First-principles data

DFT-r2SCAN run on CsZrSnF₇ [P1̄, No. 2] finished: unit-cell volume = 360.8 Å³, number of atoms in the cell = 20
DFT-PBEsol run on Sb3AlN2As2 [P3m1] finished: unit-cell volume = 177.9 Å³, number of formula units Z = 1, volume per atom = 22.24 Å³
revPBE run on VCo₃ [P6₃/mmc, No. 194] finished: unit-cell volume = 264.2 Å³, number of formula units Z = 6
DFT (LDA) run on ordered In₀.₁₂₅Ga₀.₈₇₅As [P3m1, No. 156] finished: unit-cell volume (16 atoms) = 363.8 Å³, volume per atom = 22.74 Å³
r2SCAN+rVV10 run on C10H10N2O2 [P21/c] finished: unit-cell volume (Z = 2) = 451.2 Å³
MS2 run on RbKSeS [P3m1] finished: unit-cell volume (4 atoms) = 139.6 Å³
DFT-HSE06 run on Cu₂TiTe₃ [Imm2, No. 44] finished: unit-cell volume (Z = 2) = 331.1 Å³, volume per atom = 27.59 Å³
DFT-r2SCAN run on BaGa2Ge2O8 [C2/c] finished: unit-cell volume (Z = 8) = 1644 Å³
WC run on Ca₂Mn₃O₈ [C2/m, No. 12] finished: unit-cell volume = 295.8 Å³, number of atoms in the cell = 26, volume per atom = 11.38 Å³
DFT-PBE run on Ir2Ni2SiGe3 [Pm] finished: unit-cell volume (8 atoms) = 116.9 Å³, volume per atom = 14.62 Å³
r2SCAN+rVV10 run on skippenite (Bi₂TeSe₂) finished: unit-cell volume (hexagonal axes, 15 atoms) = 464.1 Å³
DFT-r2SCAN run on AgCr2F7 [P-1] finished: unit-cell volume = 282.4 Å³, number of formula units Z = 2, volume per atom = 14.12 Å³
PBE+D3(BJ) run on BiSbTe3 [P21/m] finished: unit-cell volume = 324.8 Å³, number of formula units Z = 2
PET-OMAD-S (machine-learned potential) run on Pd₃Tl₂S₂ [R3̄m, No. 166] finished: unit-cell volume (hexagonal axes) = 407.0 Å³, number of atoms in the cell = 21
PET-OMat-S (machine-learned potential) run on BaAl₂Sn₂ [I4/mmm, No. 139] finished: unit-cell volume = 286.8 Å³, number of atoms in the cell = 10
DFT-r2SCAN run on TiIrCoAl [P4mm, No. 99] finished: unit-cell volume = 52.80 Å³, number of atoms in the cell = 4